First-principles data

Formula & Symmetry & Method & Result \\
\hline
Sr2ZnAsN & P4/mmm & r2SCAN & unit cell volume 108.7 Å³; number of atoms in the cell 5 \\
SnTiBa2O6 & P4/mmm, #123 & PET-MAD-S 1.6 (machine-learned potential) & volume of the conventional unit cell (10 atoms) 134.5 Å³ \\
Ga2Cu4Au5 & C2/m, #12 & SevenNet-l3i5 (machine-learned potential) & unit-cell volume (22 atoms) 339.8 Å³ \\
In3Au & Pm-3n, #223 & PBE & unit-cell volume 198.4 Å³; number of atoms in the cell 8 \\